According to isotropic Eliashberg theory in r2SCAN, rhombohedral Zr₂CN in R-3m has a superconducting temperature by isotropic Eliashberg theory of 2.4 K. According to isotropic Eliashberg theory in PBEsol, trigonal niobium subcarbide (Nb₂C) in P-3m1 has a superconducting temperature by isotropic Eliashberg theory of 0.3 K.